crystal  symmetry  functional  result
CeLiGe  P63/mmc  rev-vdW-DF2  volume of the conventional unit cell (6 atoms) 126.1 Å³
monoclinic Si₂STe₃  Cm, No. 8  LDA  volume of the conventional unit cell 360.4 Å³; number of formula units Z 2; volume per atom 30.03 Å³
trigonal AgCu₄Al₃  P3m1, No. 156  r2SCAN  volume of the conventional unit cell (Z = 1) 110.1 Å³; volume per atom 13.76 Å³
C15 SmRh₂  -  HSE06  volume of the conventional unit cell 426.7 Å³; number of atoms in the cell 24
GaB4N4Sb  Imm2  optPBE-vdW  volume of the conventional unit cell 191.3 Å³; number of atoms in the cell 20
trigonal Ir₂AlSi₂  P3̄m1, No. 164  r2SCAN+rVV10  volume of the conventional unit cell 72.85 Å³; number of atoms in the cell 5
orthorhombic TaMoGe₂Si₂  Amm2, No. 38  AM05  volume of the conventional unit cell 174.5 Å³; number of formula units Z 2
NdPrNi12As7  P-6  PBE  volume of the conventional unit cell (21 atoms) 298.2 Å³